r2SCAN gives tetragonal ordered SrS<sub>0.2</sub>Se<sub>0.8</sub> in I4/mmm a harmonic mean of the directional hole effective masses of 0.495 mₑ.

rSCAN predicts that beta-triberyllium dinitride ((0001) in-plane biaxial strain of +3%, no out-of-plane cell relaxation) has a harmonic mean of the directional hole effective masses of 0.751 mₑ, an elastic strain energy of 21.51 meV per atom and a ⟨σ<sub>∥</sub>⟩ (tension positive) of 16.29 GPa.

LAK gives hexagonal BaPRb in P6<sub>3</sub>/mmc a harmonic mean of the directional hole effective masses of 0.308 mₑ.

r2SCAN gives Lu3CuAg2O6 in C2/m (remark: doubtful) a harmonic mean of the directional hole effective masses of 3.910 mₑ.

r2SCAN predicts that orthorhombic MgO<sub>6</sub>Zn<sub>5</sub> in C222 has a harmonic mean of the directional hole effective masses of 0.668 mₑ.

mBJ predicts that rhombohedral AuO<sub>2</sub>Sc in R-3m has a harmonic mean of the directional hole effective masses of 0.500 mₑ.

PBEsol predicts that CaPbCdO2I2 in Cm has a harmonic mean of the directional hole effective masses of 0.968 mₑ, a G<sub>Hill</sub> of 15.51 GPa, an E<sub>Hill</sub> of 40.27 GPa, a highest Γ-point phonon frequency of the simulation cell of 472.1 cm⁻¹, a Poisson's ratio (Voigt–Reuss–Hill average) of 0.298 and an aggregate compressional wave velocity V<sub>P</sub> of 2.905 km/s.

PBEsol gives tetragonal GeO<sub>6</sub>SiSr<sub>2</sub> in P4/mmm (1/1 SL) a harmonic mean of the directional hole effective masses of 0.899 mₑ, a G<sub>Hill</sub> of 141.7 GPa, an E<sub>Hill</sub> of 343.5 GPa, a median ħω of optical transitions of 10.18 eV, a Poisson's ratio (Voigt–Reuss–Hill average) of 0.212 and an aggregate compressional wave velocity V<sub>P</sub> of 8.080 km/s.

LAK predicts that orthorhombic B<sub>2</sub>CaSe<sub>4</sub> in Cccm (remark: doubtful) has a harmonic mean of the directional hole effective masses of 0.566 mₑ.

SCAN predicts that tetragonal AsAuKNaO<sub>4</sub> in I-4 has a harmonic mean of the directional hole effective masses of 2.837 mₑ.

AM05 gives trigonal C<sub>6</sub>Si<sub>5</sub>Sn in P3m1 a harmonic mean of the directional hole effective masses of 0.589 mₑ.

r2SCAN+rVV10 predicts that tetragonal AsB<sub>2</sub>P in I-42d has a harmonic mean of the directional hole effective masses of 0.248 mₑ.

r2SCAN predicts that orthorhombic AgC<sub>2</sub>N<sub>3</sub> (silver(I) dicyanamide) in Pnma ((100)-plane biaxial strain: -1.2%) has a harmonic mean of the directional hole effective masses of 1.195 mₑ, an elastic strain energy of 0.587 meV per atom and a ⟨σ<sub>∥</sub>⟩ (tension positive) of -0.266 GPa.

PBEsol gives monoclinic Cs<sub>2</sub>KRbSe<sub>5</sub>Te in Cm (remark: doubtful) a harmonic mean of the directional hole effective masses of 1.228 mₑ.

LAK predicts that Ba2ScTaO6 in P4/mmm (remark: doubtful) has a harmonic mean of the directional hole effective masses of 0.891 mₑ.

r2SCAN gives CsRbZn2P2 in P-3m1 a harmonic mean of the directional hole effective masses of 0.220 mₑ.

r2SCAN gives monoclinic Al<sub>2</sub>As<sub>3</sub>In in Cc a harmonic mean of the directional hole effective masses of 0.219 mₑ and a median ħω of optical transitions of 4.522 eV.

r2SCAN gives orthorhombic CaO<sub>4</sub>SnSr in Pmc2<sub>1</sub> (remark: doubtful) a harmonic mean of the directional hole effective masses of 2.661 mₑ.

r2SCAN predicts that monoclinic Ge<sub>4</sub>Mg<sub>2</sub>Se<sub>3</sub>Te<sub>3</sub> in Cm has a harmonic mean of the directional hole effective masses of 0.330 mₑ.

PBEsol gives MgCd2ZnO4 in Pmm2 (remark: doubtful) a harmonic mean of the directional hole effective masses of 0.294 mₑ.

rVV10 predicts that triclinic Cl<sub>2</sub>Se<sub>2</sub>Ti in P-1 has a harmonic mean of the directional hole effective masses of 1.517 mₑ, a G<sub>Hill</sub> of 15.26 GPa, an E<sub>Hill</sub> of 38.86 GPa and a Poisson's ratio (Voigt–Reuss–Hill average) of 0.273.

PBEsol predicts that orthorhombic AlBInP<sub>3</sub> in Pmn2<sub>1</sub> has a harmonic mean of the directional hole effective masses of 0.286 mₑ, a G<sub>Hill</sub> of 52.66 GPa, an E<sub>Hill</sub> of 132.5 GPa, a Poisson's ratio (Voigt–Reuss–Hill average) of 0.258 and a calculated Vickers hardness (empirical relation) of 7.951 GPa.

PBEsol predicts that 2H-aluminum monophosphide ((0001)-plane biaxial strain: -1.5%) has a harmonic mean of the directional hole effective masses of 0.433 mₑ, an elastic strain energy of 5.525 meV per atom and a ⟨σ<sub>∥</sub>⟩ (tension positive) of -2.936 GPa.

r2SCAN predicts that orthorhombic NO<sub>2</sub>SrTa in Pmc2<sub>1</sub> (uniaxially strained by +2% along [010]) (remark: doubtful) has a harmonic mean of the directional hole effective masses of 0.690 mₑ.